Simulation summary

Task: estimate the r2SCAN result for Cu5S4 [I-42m].
Answer: avg. Bader charge (Cu) 0.60 e and avg. Bader charge (S) -0.75 e

Q: What does r2SCAN give for CrP4 [C2/m]?
A: The avg. Bader charge (Cr) is 1.03 e and the avg. Bader charge (P) is -0.26 e.

Q: What does r2SCAN give for Ni2SZr4 [No. 12]?
A: The avg. Bader charge (Zr) is 1.27 e, the avg. Bader charge (Ni) is -1.70 e and the avg. Bader charge (S) is -1.71 e.

Q: What does r2SCAN give for CaBe2Ge2-type As2NdNi2?
A: The avg. Bader charge (Nd) is 1.61 e, the avg. Bader charge (Ni) is -0.16 e and the avg. Bader charge (As) is -0.64 e.

Q: What does r2SCAN+rVV10 give for Ca2Sb2Zn [No. 36]?
A: The avg. Bader charge (Ca) is 1.40 e, the avg. Bader charge (Zn) is 0.17 e and the avg. Bader charge (Sb) is -1.49 e.

Q: What does r2SCAN+rVV10 give for HgI6Tl4 [No. 128]?
A: The avg. Bader charge (Tl) is 0.61 e, the avg. Bader charge (Hg) is 0.46 e and the avg. Bader charge (I) is -0.48 e.

Task: estimate the r2SCAN result for Hf4Ni15Sn [No. 123].
Answer: avg. Bader charge (Hf) 1.60 e, avg. Bader charge (Ni) -0.46 e and avg. Bader charge (Sn) 0.55 e

Q: What does r2SCAN give for Ca2C2H [No. 15]?
A: The avg. Bader charge (Ca) is 1.45 e, the avg. Bader charge (C) is -1.00 e and the avg. Bader charge (H) is -0.88 e.